Zr2Ti3Al [P-62c] was studied in DFT (r2SCAN), where its bulk modulus B equals 105 GPa.
Li3Gd(BO3)2 [P21/c, monoclinic] was studied in DFT (r2SCAN), where its ΔE to next VB (same spin) equals 0.09 eV.
Within hybrid DFT (HSE06), the (100) surface of GeO2 [Pnma] (9.7 Å film) is found to have a surface energy of 1.48 J/m².
TiRh3 [Pm-3m] was studied in DFT (r2SCAN), where its wavelength of the reflectance dip equals 510 nm and its reflectance at the dip minimum equals 63 %.
A sheet of Mn2SSe2 (two layers, turned 180°, Se over S) was studied in DFT-LDA, where its magnetization M equals 1.23 μB per atom.
Within hybrid DFT (HSE06), Lu3AgO6 [P-1, triclinic] is found to have a theoretical smallest direct gap of 2.44 eV and a theoretical electronic band gap E_g with SOC included of 2.11 eV.
Within r²SCAN+SOC, NaTl2IrCl6 [Fm-3m, cubic] is found to have a valence-band spin-splitting energy of 0.00 meV, a valence-band spin-splitting constant of 0.00 eV Å, a spin splitting Δ_CB of 0.00 meV and a k-linear conduction-band spin-splitting coefficient of 0.00 eV Å.
Within r²SCAN+U+rVV10 shifted to the HSE06 gap, Fe2GeI8 [C2/m, monoclinic] is found to have a long-wavelength refractive index of 2.45, an electronic dielectric constant of 5.99, a 589 nm refractive index of 2.94, an optical anisotropy Δn in the long-wavelength limit of 0.261, an optical anisotropy Δn (589 nm) of 0.633 and a direct optical absorption onset E_onset at 1 μm⁻¹ of 1.74 eV.
Cs2ZnS2 [Ibam, orthorhombic] was studied in r²SCAN+SOC, where its valence-band spin-splitting energy equals 0.00 meV, its valence-band spin-splitting constant equals 0.00 eV Å, its spin splitting Δ_CB equals 0.00 meV and its k-linear conduction-band spin-splitting coefficient equals 0.00 eV Å.
LiBa2Cu3O6 [Fmmm, orthorhombic] was studied in DFT (r2SCAN), where its electron effective mass for density of states calculations equals 2.8 m₀, its effective DOS N_c (T = 300 K) equals 1.2e+20 per cm³, its separation between the lowest conduction band and the next one of the same spin equals 0.05 eV, its hole DOS effective mass equals 25 m₀, its valence-band effective DOS at 300 K equals 3.1e+21 per cm³ and its ΔE to next VB (same spin) equals 0.00 eV.
Within r²SCAN+SOC, holes in ZnAl2SeS3 [P1, triclinic] is found to have a Seebeck coefficient S at T = 600 K and doping concentration 1e+18 cm⁻³ of 741 μV K⁻¹, a Seebeck coefficient S at T = 600 K and doping concentration 1e+19 cm⁻³ of 543 μV K⁻¹, a Seebeck coefficient S at T = 600 K and doping concentration 1e+20 cm⁻³ of 347 μV K⁻¹ and a Seebeck coefficient S at T = 600 K and doping concentration 1e+21 cm⁻³ of 164 μV K⁻¹.
Cu(IO3)(OH) [Pnma, orthorhombic] (evaluated at temperature T = 300 K) was studied in r²SCAN+rVV10, where its lattice contribution to the thermal conductivity equals 3.3 W/m-K, its k_L (no isotope scattering) equals 3.3 W/m-K, its lattice thermal conductivity of a polycrystal with 100 nm grains equals 2.7 W/m-K, its lattice heat diffusivity equals 1.3 mm²/s and its volumetric specific heat at constant volume equals 2.43 MJ/(m³ K).